DFT results

## CrNiRh2 (#123)
r2SCAN meta-GGA results
bulk modulus: 203 GPa

## AmAsO4 (#88), for T = 300 K
r2SCAN meta-GGA results
third-order force as a percentage of the second-order force for classical thermal displacements: 15
percent of heat-carrying phonon scattering due to four-phonon processes: 3
Wigner coherence term as a percentage of total κ_L: 3

## Ti2FeRh5B2 (#127)
r2SCAN meta-GGA results
mean Bader basin volume V_Bader of Ti: 9.7 Å³
mean Bader basin volume V_Bader of Fe: 10.5 Å³
mean Bader basin volume V_Bader of Rh: 16.3 Å³
mean Bader basin volume V_Bader of B: 7.1 Å³

## NiRu2Pt8 (C2/m)
r2SCAN meta-GGA results
nickel electric field gradient (V_zz): 4.89 ×10²¹ V/m²
asymmetry parameter of the electric field gradient at Ni: 0.55
absolute value of the nuclear quadrupole coupling constant of nickel: 19.1 MHz
maximum nickel nuclear quadrupole resonance (NQR) frequency: 10.0 MHz
asymmetry parameter of the electric field gradient at Ru: 0.67

## CoTa3S6 (P6322)
r2SCAN meta-GGA results
stiffness coefficient c11: 231 GPa
stiffness coefficient c12: 64.0 GPa
stiffness coefficient c13: 34.9 GPa
stiffness coefficient c33: 131 GPa
stiffness coefficient c44: 52.3 GPa

## Na4Sm3BiSe8 (R-3m)
r2SCAN+rVV10 shifted to the HSE06 gap results
n(0): 2.54
ε_inf: 6.46
index of refraction n for 589 nm light: 2.76
long-wavelength birefringence: 0.164
birefringence (λ = 589 nm): 0.231
constringence: 8.7

## KLiCo2Cl6 (C2/c)
r2SCAN+U+rVV10 results
shortest Co–Cl distance: 2.26 angstrom
shortest Li–Cl distance: 2.37 angstrom
shortest K–Cl distance: 3.11 angstrom

## Au3Zn (#221)
DFT (PBEsol) results
remark: doubtful
mean carrier speed at the Fermi energy: 10.20 10⁵ m/s

## Ta2Sb2S7 (#44), for T = 600 K
r2SCAN+rVV10 results
v_median of heat carriers along the axis of smallest κ: 1.5 km s⁻¹
median relaxation time of heat-carrying phonons along the lowest-κ direction: 34 ps

## Zn4SeTe3 (Cmmm)
r2SCAN meta-GGA results
average DOS within approximately ±0.2 eV of the Fermi level: 0.388 states/eV per atom

## Ba3MgIr2O9 (#164)
HSE06 hybrid DFT results
largest absolute integrated magnetization in any Ir atomic sphere: 0.85 Bohr magnetons
largest absolute integrated magnetization in any O atomic sphere: 0.23 Bohr magnetons

## LiTaSiO5 (#15)
r2SCAN meta-GGA results
magnetic moment: 0.00 μ_B/atom

## NaCu2SbCl6 (#148)
r2SCAN+rVV10 results
convex hull distance ΔE_hull: 54 meV per atom
crystal binding energy relative to isolated atoms: 3.07 eV atom⁻¹
theoretical density: 3.39 g/cm3
formation enthalpy with spin-orbit coupling: -1.064 eV atom⁻¹

## NiCu4Au2 (#139)
r2SCAN meta-GGA results
nickel 3d density of states at the Fermi energy per eV per nickel atom: 0.81
copper 3d density of states at the Fermi energy per eV per copper atom: 0.14
gold 5d density of states at the Fermi energy per eV per gold atom: 0.090

## LiAlP2S6 (#15)
HSE06 hybrid DFT results
calculated min. direct gap: 3.85 eV
calculated electronic band gap E_g with SOC included: 3.68 eV

## Er3Ag3Ga8 (#71)
r2SCAN meta-GGA results
bare intraband plasma frequency ħω_p: 3.09 eV
lowest of the three principal unscreened plasma energies: 2.42 eV
lowest plasmon energy: 13.85 eV
solar absorptance of an opaque sample: 39 %
light transmittance τ_v of a 10 nm layer: 14 %
spectral width of the hyperbolic regime: 0.00 eV

## weberite-type Y3TaO7 (#20), Y vacancy diffusion, ion charge: 3, path: the easiest that leads in all three directions
r2SCAN on a learned potential's paths results
activation energy for migration in all three dimensions: 2.49 eV

## 4H SiC(11-20)/P63mc AlN(11-20)
r2SCAN+rVV10 with HSE06 band edges results
valence band step from AlN to SiC: 2.00 eV
conduction band step from AlN to SiC: -0.50 eV

## WCo2Pt (#119)
SevenNet-l3i5 (machine-learned potential) results
remark: without LO-TO splitting
ω_max(Γ): 232 cm^-1

## Bi8Ge6O23 (#1)
r2SCAN+rVV10 results
magnetic moment: 0.00 μ_B/atom

## Nb3GeB (#63)
r2SCAN meta-GGA results
Im ε_inter at ħω = 0.5 eV: 53
Im ε_inter at ħω = 0.75 eV: 44
Im ε_inter at ħω = 1 eV: 43
Im ε_inter at ħω = 1.25 eV: 37
Im ε_inter at ħω = 1.5 eV: 28
Im ε_inter at ħω = 2 eV: 20

## LiTaF6 (R-3)
r2SCAN meta-GGA results
ε_inf: 2.13
vibrational part of the static dielectric constant: 3.98
n: 1.46
n_max − n_min: 0.002
reflectivity below the band gap: 0.035
clamped-ion polarisability: 6.94 Å³ per formula unit

## β-B2O3, S-on-O substitution (SO), on the 4a site, fractional coordinates 0, 0.25, 0.93
r2SCAN with HSE06 band edges results
(2−/3−) charge transition level above the VBM: 8.36 eV
(2−/3−) charge transition level below the CBM: 2.28 eV
(3−/4−) charge transition level above the VBM: 8.47 eV
(3−/4−) charge transition level below the CBM: 2.17 eV

## RbCl2 (#12)
HSE06 hybrid DFT results
softest optical mode frequency at q = 0 (negative if unstable): 31.04 cm^-1